Computed values

At the DFT-r2SCAN level, V2CuSb3 (P-4m2) shows an imaginary part of the dielectric constant due to interband transitions at 0.5 eV of 22, an imaginary part of the dielectric constant due to interband transitions at 0.75 eV of 20, an imaginary part of the dielectric constant due to interband transitions at 1 eV of 20, an imaginary part of the dielectric constant due to interband transitions at 1.25 eV of 21, an imaginary part of the dielectric constant due to interband transitions at 1.5 eV of 19 and an imaginary part of the dielectric constant due to interband transitions at 2 eV of 21.
At the DFT-r2SCAN level, RhCmO3 (Pnma) shows a V/N of 12.1 Å³/atom.
According to DFT-HSE06, La2Hf3O9 (P-3c1) has a computed band-gap energy of 5.69 eV.
At the DFT-r2SCAN level, Ca2MgS3 (Cc) (on the lattice of Ca2MgSe3) shows a lowest zone-center optical phonon frequency (negative if imaginary) of 71.84 cm⁻¹, an average electronic part of the relative permittivity of 3.463 and an orientationally averaged refractive index in the long-wavelength limit of 1.861.
According to DFT-r2SCAN, FePt6Au (P4/mmm) has a Fermi-level DOS projected onto Fe 3d orbitals (per eV per Fe atom) of 0.33, a Fermi-level DOS projected onto Pt 5d orbitals (per eV per Pt atom) of 0.84 and a Fermi-level DOS projected onto Au 5d orbitals (per eV per Au atom) of 0.27.
According to AM05, Nb4TiMo3 (P4/mmm) has an average DOS within approximately ±0.2 eV of the Fermi level of 1.001 states/eV per atom.
At the OFR2 level, Ba2SrZr3O9 (P3m1) (remark: doubtful) shows a ΔH_f of -3.41 eV per atom.
At the r2SCAN+rVV10 level, a-Sb3Te7 (remark: a learned potential made the glass) shows a density of 5.89 g/cm^3.
According to DFT-HSE06, Al5AsP4 (Cmc21) has a computed smallest direct band-gap energy E_g,dir of 2.87 eV.
According to r2SCAN+rVV10, the (211) face of BaSrZrSnO6 (F-43m) has an E_surf of 1.73 J/m².
At the DFT-r2SCAN level, K3Ta3O6(BO3)2 (P-62m) shows a 1D u_rms(K) at 0 K of 0.060 Å, a 1D u_rms(Ta) at 0 K of 0.027 Å, a 1D u_rms(B) at 0 K of 0.051 Å and a 1D u_rms(O) at 0 K of 0.062 Å.
At the DFT-r2SCAN level, TiFe4CoAl2 (R3m) shows a computed band-gap energy of 0.00 eV.
According to AM05, NbW4TiC6 (P-6m2) has a V/N of 10.4 Å³/atom.
According to DFT-r2SCAN, Al10Si2O19 (Cmc21) has a modulus of elasticity in shear of 85.0 GPa, an elastic modulus (E) of 218 GPa, a Poisson ratio (ν) of 0.28, a density of 3.13 g/cm^3, a B of 162 GPa and a universal elastic anisotropy (A_U) of 0.20. In experiments on Al5SiO9.5 (alloy, mullite, Pbam), the density is 3.11 g/cm³ (single crystal, 298 K) and the bulk modulus is 169.4 GPa (single crystal, 298 K, derived from single-crystal elastic constants, Brillouin spectroscopy).
At the MS0 level, CsRb2NbSe3Te (Cm) (+2% uniaxial strain along [010]) shows an elastic strain energy of 0.616 meV atom⁻¹ and a longitudinal stress in uniaxial tension (+) or compression (−) of 0.266 GPa.
At the r2SCAN+U+rVV10 level, CoWO3(SeO4) (P21) shows a maximum on-site magnetic moment of 2.59 μ_B, a μ_0M_s of 0.00 T and an energy by which FM order is favored over the best competing order of -9 meV per magnetic atom.
At the DFT-r2SCAN level, Mg4TiSiO8 (F-43m) shows an orientationally averaged effective hole mass (harmonic average) of 2.230 mₑ, a highest zone-center phonon frequency of the computed cell of 822.1 cm⁻¹ and a mixing energy relative to Mg2SiO4 and Mg2TiO4 in the Fd-3m structure of 14.31 meV atom⁻¹.
According to DFT-r2SCAN, MnSb2S4 (Pnma) has a pressure coefficient of the highest-frequency mode of 0.2 cm-1/GPa, a Grüneisen parameter of the highest-frequency mode of 0.02, a minimum mode Grüneisen parameter γ_min (ω ≥ 50 cm-1) of -0.29 and a K of 27 GPa.
According to DFT-PBEsol, BeCdZn2O4 (R3m) (remark: without LO-TO splitting) has a highest Γ-point phonon frequency of 919 cm⁻¹.
At the DFT-r2SCAN level, Ca3RhN3 (Cmcm) shows a ratio of bulk to shear moduli (K/G) of 1.80, a speed of longitudinal sound waves of 6.41 km/s, a v_t of 3.63 km/s, a v_m of 4.03 km/s, a Θ_D of 481 K and a minimum lattice thermal conductivity of 1.2 W/(m·K).
According to DFT-r2SCAN, V4SnC2Se (P-6m2) has a V/N of 12.9 Å³/atom.
At the r2SCAN, without spin-orbit coupling, over all directions level, AgBe2AlO4 (R-3m) shows an effective mass of electrons of 1.40 mₑ.
According to DFT-r2SCAN, half-Heusler YNiBi (at 300 K) has a lattice thermal conductivity κ_L of 7.4 W/(m·K), a lattice thermal conductivity κ_l in the absence of isotopic disorder of 7.4 W/(m·K), a κ_lat (grain size 100 nm) of 4.9 W/(m·K), a lattice thermal diffusivity α_L of 4.1 mm²/s, a C_V/V of 1.79 MJ/(m³ K) and a mode-heat-capacity-weighted average anharmonic linewidth as a percentage of frequency of 0.77.
At the r2SCAN+rVV10 level, SrBi2As2 (R-3m) shows a first-neighbor distance r(Bi–As) of 2.88 Å and a first-neighbor distance r(Sr–As) of 3.23 Å.
According to HISS, ScGa4AlP6 (P3m1) has an effective mass of electrons of 1.40 mₑ.
At the DFT-r2SCAN level, La4In3Sn (I4/mmm) shows an imaginary part of the dielectric constant due to interband transitions at 0.5 eV of 37, an imaginary part of the dielectric constant due to interband transitions at 0.75 eV of 42, an imaginary part of the dielectric constant due to interband transitions at 1 eV of 50, an imaginary part of the dielectric constant due to interband transitions at 1.25 eV of 37, an imaginary part of the dielectric constant due to interband transitions at 1.5 eV of 31 and an imaginary part of the dielectric constant due to interband transitions at 2 eV of 19.
According to r2SCAN+SOC, Sb4SiTe7 (P-3m1) (remark: The undoped crystal's own electrons and holes change the coefficient by 10 μV/K or more up to 10¹⁸ per cm³ at 300 K, up to 10¹⁹ at 600 K and up to 10²⁰ at 900 K, and the second set's often at heavier doping and lower temperature too. Those values hang on the gap, and on giving electrons and holes the same relaxation time. r2SCAN usually makes a gap too narrow. HSE06 gives these bands a gap of 0.08 eV) has a 300 K conductivity-to-relaxation-time ratio (undoped) of 0.50 ×10¹⁸ per Ω m s and a 600 K conductivity-to-relaxation-time ratio (undoped) of 2.2 ×10¹⁸ per Ω m s.
According to DFT-r2SCAN, FeCoIr (I4mm) has an optical absorption per unit volume of a small spherical particle in water between 400 and 700 nm of 12 μm²/μm³ and an optical absorption per unit volume of a small spherical particle in water between 700 and 1350 nm of 4.5 μm²/μm³.
According to DFT-r2SCAN, a randomly substituted solid solution of SrSn0.75Hf0.25O3 (I4/mcm) (remark: The cell didn't keep the structure that is given, since the atoms of one kind of site moved 0.32 Å together, so its values are those of a distorted form) has an average Hf–O bond length of 2.07 Å and an average Sn–O bond length of 2.06 Å.
At the DFT-r2SCAN level, the (0001) face of Ni2Se3 (R-3c) (5.2 Å film) (remark: doubtful: it includes the strain energy of another functional's geometry) shows an E_surf of 0.43 J/m².
At the r2SCAN+SOC level, Sc4CoNi2Zn (R-3m) shows an orbital magnetic moment of cobalt with spins along c of 0.042 μ_B, an orbital magnetic moment of nickel with spins along c of 0.030 μ_B, a cobalt orbital moment m_orb for S ∥ a of 0.043 μ_B and a nickel orbital moment m_orb for S ∥ a of 0.030 μ_B.
At the r2SCAN+U level, RbVBP2O8(OH) (P21/c) shows a second-order elastic constant C46 of 23.7 GPa.